Al₃AgCo [P3m1, no. 156] / PBEsol / volume of the unit cell (Z = 1): 75.57 Å³
Au₂PtHf₄Si [Amm2, no. 38] / r2SCAN / volume of the conventional unit cell (Z = 2): 304.0 Å³